1. Sc3GaH12 in R-3m: r²SCAN unit cell volume (hexagonal axes) 771.5 Å³, number of formula units Z 3